Formula; Symmetry; Theory; Result
TiCuAl₂; P4mm; r2SCAN meta-GGA; "lowest optical phonon at the zone centre (negative if imaginary) 159.8 cm⁻¹; mean linear thermal expansion coefficient at 300 K 12.52 10⁻⁶/K; mean Grüneisen parameter at 300 K 1.746; heat capacity at constant pressure at 300 K 93.56 J/(mol K); entropy at 298.15 K 111.92 J/(mol K)"
Ir₂B₃; P6₃/mmc; DFT (PBEsol); "lowest optical phonon at the zone centre (negative if imaginary) 76.20 cm⁻¹; heat capacity at constant pressure at 300 K 92.45 J/(mol K)"
Ga₄PAs₂Sb; R3m; PET-OMAD-S (machine-learned potential); "lowest optical phonon at the zone centre (negative if imaginary) 41.71 cm⁻¹; mean linear thermal expansion coefficient at 300 K 6.313 10⁻⁶/K; thermal expansion coefficient across the c axis at 300 K 7.039 10⁻⁶/K; thermal expansion coefficient along the c axis at 300 K 4.861 10⁻⁶/K; mean Grüneisen parameter at 300 K 0.715; heat capacity at constant pressure at 300 K 186.32 J/(mol K)"
Rh₂Ru; Immm; r2SCAN meta-GGA; "lowest optical phonon at the zone centre (negative if imaginary) 154.8 cm⁻¹; mean linear thermal expansion coefficient at 300 K 7.661 10⁻⁶/K; mean Grüneisen parameter at 300 K 2.380; heat capacity at constant pressure at 300 K 73.47 J/(mol K); entropy at 298.15 K 92.16 J/(mol K)"
B₂AsSb; P4̄m2; DFT (PBEsol); "lowest optical phonon at the zone centre (negative if imaginary) 152.2 cm⁻¹; mean linear thermal expansion coefficient at 300 K 4.412 10⁻⁶/K; thermal expansion coefficient across the c axis at 300 K 4.515 10⁻⁶/K; thermal expansion coefficient along the c axis at 300 K 4.207 10⁻⁶/K; mean Grüneisen parameter at 300 K 0.834; heat capacity at constant pressure at 300 K 72.40 J/(mol K)"
W3V; P4/mmm; DFT (PBEsol); "lowest optical phonon at the zone centre (negative if imaginary) 154.0 cm⁻¹; mean linear thermal expansion coefficient at 300 K 4.676 10⁻⁶/K; mean Grüneisen parameter at 300 K 1.606; heat capacity at constant pressure at 300 K 94.64 J/(mol K); entropy at 298.15 K 120.32 J/(mol K)"
TlAlPAs; R3m; DFT (PBEsol); "lowest optical phonon at the zone centre (negative if imaginary) 47.94 cm⁻¹; mean linear thermal expansion coefficient at 300 K 5.038 10⁻⁶/K; mean Grüneisen parameter at 300 K 0.630; heat capacity at constant pressure at 300 K 90.56 J/(mol K); entropy at 298.15 K 131.68 J/(mol K)"
BaScCuTe₃; Cmcm; PET-OMAD-S (machine-learned potential); "lowest optical phonon at the zone centre (negative if imaginary) 41.99 cm⁻¹; mean linear thermal expansion coefficient at 300 K 17.93 10⁻⁶/K; mean Grüneisen parameter at 300 K 1.549; heat capacity at constant pressure at 300 K 149.22 J/(mol K); entropy at 298.15 K 264.30 J/(mol K)"